Formula, Symmetry, Method, Result
tetragonal Sr₈Bi₅As, I4̄, r²SCAN+rVV10, nearest-neighbour bond length d(Sr–As) 3.20 angstrom; nearest-neighbour bond length d(Sr–Bi) 3.34 angstrom
spinel cadmium indium sulfide, -, r2SCAN, nearest-neighbour bond length d(Cd–S) 2.54 angstrom; nearest-neighbour bond length d(In–S) 2.63 angstrom
CaYZnIn, P4mm, r2SCAN, nearest-neighbour bond length d(Y–Zn) 3.07 angstrom; nearest-neighbour bond length d(Ca–Zn) 3.20 angstrom; nearest-neighbour bond length d(Y–In) 3.26 angstrom
Cs2LiEuBr6, Fm-3m, r²SCAN+rVV10, nearest-neighbour bond length d(Li–Br) 2.69 angstrom; nearest-neighbour bond length d(Eu–Br) 2.83 angstrom; nearest-neighbour bond length d(Cs–Br) 3.90 angstrom